{"compound": "Cs3MnO3", "space_group": "P-1", "method": "r2SCAN+U", "formation enthalpy [eV atom⁻¹]": -1.65}
{"compound": "In2AsSb", "space_group": "Ima2, orthorhombic", "method": "DFT (PBEsol)", "formation enthalpy [eV atom⁻¹]": -0.11}
{"compound": "Cd4ZnSeTe4", "space_group": "Cm, monoclinic", "method": "PET-MAD-S 1.6 (machine-learned potential)", "formation enthalpy [eV atom⁻¹]": -0.62}
{"compound": "Y2Co", "space_group": "Pnma, orthorhombic", "method": "r2SCAN meta-GGA", "formation enthalpy [eV atom⁻¹]": 0.04}
{"compound": "Y5RhAu4", "space_group": "P4/mmm, tetragonal", "method": "PET-OMAD-S (machine-learned potential)", "formation enthalpy [eV atom⁻¹]": -0.85}
{"compound": "Al3NiPt", "space_group": "P3m1, trigonal", "method": "DFT (PBEsol)", "formation enthalpy [eV atom⁻¹]": -0.80}
{"compound": "Rh3Zn2Sn", "space_group": "P-3m1, trigonal", "method": "r2SCAN meta-GGA", "formation enthalpy [eV atom⁻¹]": -0.54}
{"compound": "HgBe4Se2Te3", "space_group": "R3m, rhombohedral", "method": "SOGGA", "remark": "doubtful: it includes the strain energy of another functional's geometry", "formation enthalpy [eV atom⁻¹]": -0.29}
{"compound": "CaAl2TeO6", "space_group": "C2/c, monoclinic", "method": "r2SCAN meta-GGA", "formation enthalpy [eV atom⁻¹]": -2.63}
{"compound": "RbAcHgO3", "space_group": "P21/m, monoclinic", "method": "r2SCAN meta-GGA", "formation enthalpy [eV atom⁻¹]": -2.05}
{"compound": "LaV3O6", "space_group": "C2/m, monoclinic", "method": "r2SCAN+U", "formation enthalpy [eV atom⁻¹]": -2.83}
{"compound": "LiMgPtGe", "space_group": "F-43m", "method": "r2SCAN meta-GGA", "formation enthalpy [eV atom⁻¹]": -0.65}
{"compound": "La6BiAs2S3", "space_group": "C2/m", "method": "r2SCAN+rVV10", "formation enthalpy [eV atom⁻¹]": -2.04}
{"compound": "Mn3Rh3Pt2", "space_group": "Cmmm, orthorhombic", "method": "r2SCAN meta-GGA", "formation enthalpy [eV atom⁻¹]": -0.45}
{"compound": "Pt4Pd6LiNi", "space_group": "I4/mmm, tetragonal", "method": "r2SCAN meta-GGA", "formation enthalpy [eV atom⁻¹]": -0.10}
{"compound": "GaUCl6", "space_group": "C2/m", "method": "r2SCAN+rVV10", "formation enthalpy [eV atom⁻¹]": -1.70}